Computed values

Formula & Space group & Functional & Unit-cell volume (Z = 2) [Å³] \\
\hline
monoclinic CaRu$_2$S$_5$O & Cm & CHGNet 0.3.0 (machine-learned potential) & 307.3 \\